Computed values

Q: What does PET-OMAD-S (machine-learned potential) give for monoclinic HgAg2SiS3Te (Cm, No. 8) ((010) in-plane biaxial strain of +1%)?
A: The E_strain is 1.254 meV per atom and the average of the two in-plane principal stresses (tension taken as positive) is 0.863 GPa.